Calculated properties

* Rh₃Ni (space group P6₃/mmc): PBEsol+DMFT electronic heat capacity coefficient γ 36.764 mJ/(mol K²)
* VReSe₃Te (space group Pm): PBEsol+DMFT electronic heat capacity coefficient γ 4.902 mJ/(mol K²)
* ZrCrGe (space group P6̄2m): PBEsol+DMFT electronic heat capacity coefficient γ 44.28 mJ/(mol K²)
* TaVGa₂ (space group Amm2), (001) plane strained biaxially by -0.8%: PBEsol+DMFT electronic heat capacity coefficient γ 3.728 mJ/(mol K²)
* B19 TiAu martensite, (001) plane strained biaxially by +0.5%: PBEsol+DMFT electronic heat capacity coefficient γ 15.826 mJ/(mol K²)
* Mn₄CoGe (space group Cmmm): PBEsol+DMFT electronic heat capacity coefficient γ 72.42 mJ/(mol K²)
* Re₃Pd₅ (space group Cmmm): PBEsol+DMFT electronic heat capacity coefficient γ 24.344 mJ/(mol K²)
* Ca₃ZrTiRuO₉ (space group Amm2): PBEsol+DMFT electronic heat capacity coefficient γ 45.73 mJ/(mol K²)
* Ba₂CuO₃ (space group C2/m): PBEsol+DMFT electronic heat capacity coefficient γ 1.968 mJ/(mol K²)
* CoAg (space group R3̄m), ε_biax = +1.6% in the (0001) plane, all other strains zero: PBEsol+DMFT electronic heat capacity coefficient γ 109.12 mJ/(mol K²)
* FeAl₆Ge₂ (space group P6̄2m): PBEsol+DMFT electronic heat capacity coefficient γ 6.588 mJ/(mol K²)
* Pt₃Cu, (110)-oriented film, ~10 Å thick ({100} of the parent cubic lattice), outermost Pt replaced by Ti: PBEsol+DMFT electronic heat capacity coefficient γ 18.432 mJ/(mol K²)
* Y₄NbN₅ (space group I4), (110) surface, t_film = 5.3 Å: PBEsol+DMFT electronic heat capacity coefficient γ 8.87 mJ/(mol K²)
* Co₅NiPt₃ (space group P31m): PBEsol+DMFT electronic heat capacity coefficient γ 208.89 mJ/(mol K²)
* NaRhS2 (space group P-3m1), (11-20) surface, 3.6 Å film: PBEsol+DMFT electronic heat capacity coefficient γ 9.236 mJ/(mol K²)
* TaMn2Ga (space group P4/mmm): PBEsol+DMFT electronic heat capacity coefficient γ 39.492 mJ/(mol K²)
* monoclinic NiCo₂Se₄ (space group C2/m): PBEsol+DMFT electronic heat capacity coefficient γ 14.609 mJ/(mol K²)
* Pd₅Au (space group Cmmm): PBEsol+DMFT electronic heat capacity coefficient γ 28.542 mJ/(mol K²)
* MgCoPb (space group P4/nmm): PBEsol+DMFT electronic heat capacity coefficient γ 8.352 mJ/(mol K²)
* Ir₁₀CoNi (space group I4/mmm): PBEsol+DMFT electronic heat capacity coefficient γ 50.57 mJ/(mol K²)
* Mo₃C₂ (space group R3̄c): PBEsol+DMFT electronic heat capacity coefficient γ 10.135 mJ/(mol K²)
* TiWS₂Te₂ (space group P6̄m2): PBEsol+DMFT electronic heat capacity coefficient γ 7.338 mJ/(mol K²)
* Ti₃Zn₂Ga (space group Cmmm): PBEsol+DMFT electronic heat capacity coefficient γ 18.894 mJ/(mol K²)
* YMn₂In (space group R3m): PBEsol+DMFT electronic heat capacity coefficient γ 18.352 mJ/(mol K²)
* CaCo₂SiGe (space group I4mm): PBEsol+DMFT electronic heat capacity coefficient γ 5.770 mJ/(mol K²)
* Ag₂NiAu (space group P4/mmm): PBEsol+DMFT electronic heat capacity coefficient γ 9.916 mJ/(mol K²)
* CoCu₂In₄ (space group R3̄m): PBEsol+DMFT electronic heat capacity coefficient γ 20.111 mJ/(mol K²)
* Nb₂Co (space group I4/mmm): PBEsol+DMFT electronic heat capacity coefficient γ 18.651 mJ/(mol K²)
* Nb₆MoW₃ (space group Amm2): PBEsol+DMFT electronic heat capacity coefficient γ 17.86 mJ/(mol K²)
* Ti₂SiWC₄ (space group P3m1): PBEsol+DMFT electronic heat capacity coefficient γ 4.392 mJ/(mol K²)
* VNi₂Al (space group Fm3̄m): PBEsol+DMFT electronic heat capacity coefficient γ 11.380 mJ/(mol K²) [lab value: Sommerfeld coefficient 14.168 mJ/(mol K²) (Heusler)]
* LaCoGe6 (space group P4/mmm): PBEsol+DMFT electronic heat capacity coefficient γ 12.912 mJ/(mol K²)